DFT results

LiPt (space group #227) by DFT (PBE) -> total magnetic moment per formula unit 0.00 μB
Mo3CrRh11Pt (space group Pmm2) by DFT (r2SCAN) -> total spin moment 0.00 μB/formula unit
MoSn2 (space group P6222) by DFT (r2SCAN) -> magnetic moment per formula unit 0.00 μB
MnCuAs (space group Pmm2) by DFT (PBEsol) (remark: another spin order may be lower) -> net moment per formula unit 2.85 μB
6H-GaP (space group P63mc) by r2SCANh -> total magnetic moment per formula unit 0.00 μ_B
EuGe3Ni (space group #107) by DFT (PBEsol) (remark: other calculations of this phase find no net moment) -> total magnetic moment per formula unit 6.74 μ_B
AsSbSeTe2 (space group #156) by r2SCAN+rVV10 -> magnetic moment 0.00 μB per formula unit
Ga10MgMo5Zn4 (space group #87) by DFT (r2SCAN) -> magnetic moment 0.00 μB per formula unit